According to DFT-PBEsol, intermetallic Mo2Co3Cu (P-6m2) (remark: doubtful) has a unit cell volume of 73.31 Å³ and a number of formula units Z of 1.

At the mBEEF level, ordered Sn0.125Si0.875 (R3m) shows a volume of the unit cell (hexagonal axes, 24 atoms) of 517.7 Å³.

At the DFT-PBEsol level, Si3CSn2 (Imm2) shows a cell volume (12 atoms) of 244.6 Å³.

At the PET-OMat-S (machine-learned potential) level, BaSn (Cmcm) shows a unit-cell volume of 326.4 Å³, a number of atoms in the cell of 8 and a volume per atom of 40.81 Å³.

At the DFT (r2SCAN) level, TiCoIr6 (Fm-3m) shows a volume of the unit cell (Z = 4) of 446.1 Å³.

At the SevenNet-0 (machine-learned potential) level, the calcium silver gallium antimonide CaAgGaSb2 (P3m1) shows a unit cell volume (5 atoms) of 139.1 Å³.

At the DFT (LDA) level, the tungsten molybdenum oxide WMoO6 (I4/mmm) shows a unit-cell volume of 430.5 Å³ and a number of formula units Z of 4.

According to DFT (r2SCAN), the gold aluminum silicide Au2Al3Si5 (Cmcm) has a unit cell volume of 780.4 Å³, a number of atoms in the cell of 40 and a volume per atom of 19.51 Å³.

At the DFT (r2SCAN) level, Rb2B2P2O9 (P-1) shows a volume of the conventional unit cell of 195.3 Å³ and a number of formula units Z of 1.

At the hybrid DFT (HSE06) level, intermetallic V9TiRe2 (Cmmm) shows a volume of the conventional unit cell (Z = 2) of 322.8 Å³ and a volume per atom of 13.45 Å³.

According to DFT (r2SCAN), AgGaSe2 (silver gallium selenide) (Ama2) has a cell volume of 804.9 Å³ and a number of atoms in the cell of 32.

According to r²SCAN+rVV10, TlBr2 (I41/a) has a cell volume V (24 atoms) of 844.6 Å³ and a volume per atom of 35.19 Å³.